Calculated properties

| compound | symmetry | theory | result |
|---|---|---|---|
| CsKTeSe | #156 | LDA | cell volume 158.3 Å³; number of formula units Z 1 |
| SrPbO$_{3}$ | #140 | MACE-MPA-0 (machine-learned potential) | conventional cell volume 306.0 Å³; number of formula units Z 4 |
| Sc$_{3}$Ir$_{2}$Hg$_{3}$ | #189 | MS-B86bl | conventional cell volume (8 atoms) 155.7 Å³ |
| CdHgSeTe | R3m | Stillinger-Weber (force field) | conventional cell volume (hexagonal axes) 739.9 Å³; number of formula units Z 6 |